First-principles data

La3GeTe2 in Immm; r2SCAN+rVV10; DOS(EF) (with SOC) 0.36 per eV per atom
R-3m PtCoO2(01-12) on F-43m TaRuSb(110); r2SCAN+rVV10; shortest nearest-neighbour distance across the interface 2.01 angstrom; interface dipole potential 0.888 eV